Calculated properties

Formula, Space group, Theory, Result
Ba2AgN, R3m, HSE06 hybrid DFT, calculated bandgap 0.8 eV
Pd6Pt2Al, No. 136, r2SCAN meta-GGA, absorption cross section per unit volume of a small sphere in water from 400 to 700 nm 17 μm²/μm³; absorption cross section per unit volume of a small sphere in water from 700 to 1350 nm 3.2 μm²/μm³